DFT results

[r²SCAN+rVV10 with HSE06 band edges] calcium peroxide (001) [I4/mmm]/zinc sulfide (100) [F-43m] heterojunction: valence band offset (CaO2 relative to ZnS) = -1.37 eV